HSE06+BSE run on thortveitite-type Sc2Ge2O7 finished: E_b (lowest direct exciton) = 1.121 eV, optical gap (lowest bright exciton) = 5.276 eV, refractive index at 589 nm including excitonic effects = 1.953; vs measured: refractive index 1.847
r²SCAN+rVV10 run on La4SbAsTe2 in P2/m finished: energy width ΔE of the hyperbolic window = 0.00 eV, average interband ε₂ between 800 and 2500 nm = 3.0
DFT (r2SCAN) run on TiTaMn2Ge2 in P-62m finished: bulk modulus K = 141 GPa
DFT (LDA) run on Al2Ge2O7 in P21/m, neutral O vacancy (site 5 of 5), 44-atom cell finished: calculated maximum bandgap in the neighbourhood of the Fermi energy = 2.186 eV, calculated energy gap between occupied and unoccupied states = 2.186 eV
hybrid DFT (HSE06) run on amorphous TiO2, interstitial Pt (remark: this method missed its lab check; a learned potential made the glass; only 3 of 6 sites gave a value) finished: σ of the vertical level E − E_V over sites, q = +1 → 0 = 0.30 eV
DFT (r2SCAN) run on MoPd9Zn2 in P4/mmm finished: real part of the dielectric constant at a wavelength of 633 nm = -11, dielectric loss factor ε″ at 633 nm wavelength = 28
DFT (PBEsol) run on Ca3PtAl3Sn2 in P-62m finished: c44 = 62.46 GPa, VRH Poisson's ratio = 0.232, longitudinal sound velocity v_l (polycrystalline) = 4.827 km s⁻¹, transverse sound velocity v_t of the polycrystalline aggregate = 2.851 km s⁻¹, Debye temperature from elastic constants = 335.7 K
r²SCAN+rVV10 with HSE06 band edges run on face-centered cubic silver (111) on top of pyrochlore calcium pyrotantalate (110) (remark: this method failed a lab check: a barrier's change between two metals on one substrate) finished: E_c − E_F at the interface = 1.64 eV, E_F − E_v at the interface = 2.07 eV
hybrid DFT (HSE06) run on Na2MoO2F4 in P21/c finished: calculated minimum direct band gap = 5.28 eV, calculated E_g^SOC = 5.25 eV
TM run on CrAs2 in Pnnm, parallel spin alignment finished: magnetic moment per atom = 0.67 μ_B/atom
r²SCAN+rVV10 with HSE06 band edges run on R-3m Sr3V2O8(01-12) on P42/nmc ZrO2(001) finished: valence-band offset (Sr3V2O8 minus ZrO2) = 0.06 eV, conduction-band offset (Sr3V2O8 minus ZrO2) = -0.40 eV
DFT (r2SCAN) run on ScVFe2 in P4/mmm finished: 3d orbital population per Sc atom (occupied states) = 2.0, occupied Sc 3d band centre relative to E_F = -1.59 eV, 3d orbital population per V atom (occupied states) = 3.9, occupied V 3d band centre relative to E_F = -2.23 eV, 3d orbital population per Fe atom (occupied states) = 6.8, occupied Fe 3d band centre relative to E_F = -2.54 eV
DFT (r2SCAN) run on marcasite FeS2 in Pnnm finished: Bader volume averaged over Fe sites = 9.1 Å^3, Bader volume averaged over S sites = 15.7 Å^3
DFT (r2SCAN) run on Ca3Pt2Zn in Pnma finished: intraband plasma frequency = 2.78 eV, square root of the mean-square Fermi velocity = 4.30 ×10⁵ m/s, electrical resistivity times electron MFP = 28.9 ×10⁻¹⁶ Ω m², minimum plasma frequency = 2.57 eV, maximum plasma energy ħω_p = 3.11 eV, ρ × λ (best axis) = 22.9 ×10⁻¹⁶ Ω m²
DFT (r2SCAN) run on Sc3Zr3CuTe2 in P-62m finished: bulk modulus K = 101 GPa
DFT (r2SCAN) run on La2Pd3TiGe4 in P-4m2, neutral Pd on the Ge site (Pd_Ge) (site 1 of 3), 30-atom host supercell finished: density of states within about 0.4 eV of the Fermi energy = 0.496 states/eV per atom
r²SCAN with HSE06 band edges run on SrCaSn in Pnma, Sr interstitial (Sr_i), under the most favorable growth conditions for the defect (remark: further charges may be stable) finished: charge-state 0 formation energy (E_F at the VB maximum) = 2.86 eV
DFT (r2SCAN) run on LiBeAsO4 in I-4 finished: average Li Bader charge = 0.91 e, average Be Bader charge = 1.76 e, average As Bader charge = 2.87 e, average O Bader charge = -1.39 e
r²SCAN+rVV10 with HSE06 band edges run on cubic scandium fluoride (110) on cubic zinc selenide (110) finished: valence-band offset (ScF3 minus ZnSe) = -5.10 eV, conduction-band offset (ScF3 minus ZnSe) = 1.35 eV
DFT (r2SCAN) run on RhCu4Al5 in C2/m, (010) plane strained biaxially by +1.5% finished: cell parameter a = 12.26 Å, b lattice parameter = 3.994 Å, length of lattice vector c = 6.895 Å, crystal density = 5.754 g/cm3, average nearest-neighbour interatomic distance = 2.483 Å, minimum first-shell distance around Cu = 2.433 Å
DFT (r2SCAN) run on K2Na2MgZn3P4 in Fmm2, under uniaxial strain of +3% in the [100] direction finished: volume per atom = 21.8 A^3/atom
r²SCAN+rVV10 run on AgIn3P2Te2 in P-4m2, calculated at 300 K finished: cutoff frequency for 50% of the phonon heat transport in 100 nm grains = 55 cm-1, cutoff frequency for 90% of the phonon heat transport in 100 nm grains = 102 cm-1
DFT (r2SCAN) run on Sr4SnO5 in P1 finished: crystal density = 5.32 g/cm3, decomposition energy ΔE_d (compound minus competing phases) = 91 meV/atom, cohesive energy of the solid = 5.08 eV atom⁻¹
DFT (r2SCAN) run on Cu3Au12Zn in P4/mmm finished: g(E_F) = 0.28 per eV per atom
r²SCAN+rVV10 run on SrLa2Te3 in Immm finished: distance between the nearest lanthanum and tellurium atoms = 3.24 Å, distance between the nearest strontium and tellurium atoms = 3.26 Å
DFT (r2SCAN) run on MgIrSi2 in Cmcm finished: worst-axis resistivity scaling figure of merit ρ_0 × λ = 23.3 ×10⁻¹⁶ Ω m²
DFT (r2SCAN) run on Sc8FeCu2 in C2/m finished: magnetic moment per atom = 0.00 μ_B/atom
DFT (r2SCAN) run on Sc2Mo3N6 in P63/mcm finished: magnetic moment per atom = 0.00 μ_B/atom
DFT (r2SCAN) run on ZrPd3In2 in P4/mmm finished: real part of the dielectric constant at a wavelength of 633 nm = -11, dielectric loss factor ε″ at 633 nm wavelength = 15
DFT (r2SCAN) run on Ni3PdGe4 in Pm finished: 3d orbital population per Ni atom (occupied states) = 8.9, occupied Ni 3d band centre relative to E_F = -2.48 eV, 4d orbital population per Pd atom (occupied states) = 9.2, occupied Pd 4d band centre relative to E_F = -4.26 eV, 4s orbital population per Ge atom (occupied states) = 1.5, occupied Ge 4s band centre relative to E_F = -9.12 eV
hybrid DFT (HSE06) run on Li2Pt(IO3)6 in P3, Pt on the Li site (Pt_Li), Wyckoff position 1b at (1/3, 2/3, 0.45) (remark: further charges may be stable) finished: transition level ε(3+/2+) measured from the VBM = 1.29 eV, transition level ε(3+/2+) measured down from the CBM = 2.25 eV, transition level ε(2+/+) measured from the VBM = 1.48 eV, transition level ε(2+/+) measured down from the CBM = 2.05 eV
DFT (r2SCAN) run on CaAu9Al2 in I41/amd finished: electric field gradient V_zz at Ca = -0.62 ×10²¹ V/m², EFG asymmetry parameter η at the Ca site = 0.00, Ca NQCC (absolute value) = 0.616 MHz, highest-frequency Ca NQR line = 0.132 MHz, electric field gradient V_zz at Al = 1.07 ×10²¹ V/m², EFG asymmetry parameter η at the Al site = 0.86